At the BLYP level, Ba1 F3 Li1 in Pm-3m (remark: of the electrons alone, at long wavelengths) shows a RI of 1.58 and a birefringence magnitude of 0.000. In the lab, Ba1 F3 Li1 (Pm-3m) shows a refractive index of 1.5 (at 589 nm).

At the r²SCAN level, orthorhombic I in Cmce (r2SCAN-D4 optimized structure) (remark: of the electrons alone, at long wavelengths) shows a RI of 3.15 and a birefringence magnitude of 2.47. Experiment gives I (Cmce) a refractive index of 3.34 (at 1800 nm).